{"compound": "carbon disulfide", "space_group": "P4_2/mnm", "method": "vdW-DF2", "conventional cell volume (6 atoms) [Å³]": 165.3, "volume per atom [Å³]": 27.56}
{"compound": "AlLaS3", "space_group": "R-3c", "method": "PBEsol+D3", "cell volume (hexagonal axes) [Å³]": 600.9, "number of formula units Z": 6}
{"compound": "CdSr2PAs", "space_group": "Cmc2_1", "method": "r²SCAN+D4", "cell volume V (Z = 4) [Å³]": 555.4}
{"compound": "HoPd2Si2", "space_group": "I4/mmm", "method": "r²SCAN", "unit cell volume [Å³]": 168.1, "number of formula units Z": 2}
{"compound": "Cr3Al", "space_group": "Fm-3m", "method": "GGA-PBEsol", "remark": "doubtful", "unit cell volume (16 atoms) [Å³]": 197.8}
{"compound": "CaCdZnO3", "space_group": "P3m1", "method": "GGA-PBEsol", "volume of the unit cell [Å³]": 180.2, "number of formula units Z": 2}
{"compound": "Ni2Pt3Fe", "space_group": "Pmmm", "method": "EAM (force field)", "cell volume V (12 atoms) [Å³]": 152.2, "volume per atom [Å³]": 12.68}
{"compound": "Si3AsP2Cl3", "space_group": "P31m", "method": "r²SCAN+rVV10", "unit cell volume [Å³]": 208.9, "number of atoms in the cell": 9}
{"compound": "Cu2Ge2Te3", "space_group": "P1", "method": "r²SCAN+rVV10", "volume of the unit cell (28 atoms) [Å³]": 723.8, "volume per atom [Å³]": 25.85}
{"compound": "TiCuBi2O6", "space_group": "P2_1/c", "method": "r²SCAN", "unit-cell volume [Å³]": 245.8, "number of formula units Z": 2}
{"compound": "Na6MgO4", "space_group": "P63mc", "method": "r²SCAN", "unit cell volume (Z = 2) [Å³]": 287.3}
{"compound": "InO", "space_group": "Immm", "method": "r²SCAN-L", "unit cell volume (Z = 4) [Å³]": 147.6}